Co1 Mn3 P3 (Pnma) by r²SCAN+rVV10 → conventional cell volume (28 atoms) 355.9 Å³, volume per atom 12.71 Å³
SnPb2ZnSeTe3 (Pm) by PBEsol → unit-cell volume 243.7 Å³, number of atoms in the cell 8
Se7 Si5 (C2/m) by SOGGA11 → volume of the unit cell (Z = 2) 462.1 Å³
Si1 V6 W1 (Pm3̄) by r²SCAN+rVV10 → unit cell volume (Z = 1) 107.0 Å³, volume per atom 13.37 Å³